{"compound": "La2ScGaO6", "space_group": "P2_1/c, monoclinic", "system": "at T = 600 K", "method": "r2SCAN meta-GGA", "wavenumber below which modes carry 50% of the heat in a polycrystal with 100 nm grains [cm^-1]": 60, "wavenumber below which modes carry 90% of the heat in a polycrystal with 100 nm grains [cm^-1]": 272}